Calculated properties

r2SCAN+rVV10 predicts that rock-salt LuTe [Fm-3m] has a modulus of rigidity of 24.3 GPa, an E of 65.9 GPa, a lateral contraction ratio ν of 0.35, a ρ of 9.35 g cm⁻³, a K of 75.2 GPa and a Ranganathan–Ostoja-Starzewski anisotropy index of 15.
r2SCAN+rVV10 gives AlInSe3 [P6_1] a modulus of rigidity of 18 GPa and an E of 46 GPa.
DFT (r2SCAN) gives SrCu2Sb2 [C2/m] a modulus of rigidity of 33 GPa and an E of 85 GPa.
DFT (r2SCAN) gives AuAg3Sc [Cm] a modulus of rigidity of 41.9 GPa, an E of 112 GPa, a lateral contraction ratio ν of 0.33, a ρ of 10.6 g cm⁻³, a K of 112 GPa and a Ranganathan–Ostoja-Starzewski anisotropy index of 1.2.
r2SCAN+U predicts that V2FeCuO7 [C2] has a modulus of rigidity of 37.6 GPa, an E of 101 GPa, a lateral contraction ratio ν of 0.35, a ρ of 4.18 g cm⁻³, a K of 108 GPa and a Ranganathan–Ostoja-Starzewski anisotropy index of 1.0.
DFT (r2SCAN) predicts that Cu3SeS2 [Imm2] has a modulus of rigidity of 16 GPa and an E of 45 GPa.
r2SCAN+rVV10 predicts that BeZnGe2N4 [I-4] has a modulus of rigidity of 124 GPa and an E of 309 GPa.
r2SCAN+U gives La2CoCrO6 [R-3] a modulus of rigidity of 96.2 GPa, an E of 247 GPa, a lateral contraction ratio ν of 0.28, a ρ of 7.04 g cm⁻³, a K of 188 GPa and a Ranganathan–Ostoja-Starzewski anisotropy index of 0.06.
DFT (r2SCAN) gives Pt8La3Sr [R3m] a modulus of rigidity of 58.7 GPa, an E of 156 GPa, a lateral contraction ratio ν of 0.33, a ρ of 14.3 g cm⁻³, a K of 150 GPa and a Ranganathan–Ostoja-Starzewski anisotropy index of 0.17.
DFT (r2SCAN) predicts that Co13Ir2 [P-1] has a modulus of rigidity of 107 GPa and an E of 274 GPa.
DFT (r2SCAN) predicts that AgNi2La2 [Cmmm] has a modulus of rigidity of 17.8 GPa, an E of 48.8 GPa, a lateral contraction ratio ν of 0.37, a ρ of 7.61 g cm⁻³, a K of 64.4 GPa and a Ranganathan–Ostoja-Starzewski anisotropy index of 0.14.
DFT (r2SCAN) predicts that AlZn3Ca [I4mm] has a modulus of rigidity of 26.5 GPa, an E of 69.5 GPa, a lateral contraction ratio ν of 0.31, a ρ of 4.59 g cm⁻³, a K of 61.6 GPa and a Ranganathan–Ostoja-Starzewski anisotropy index of 0.30.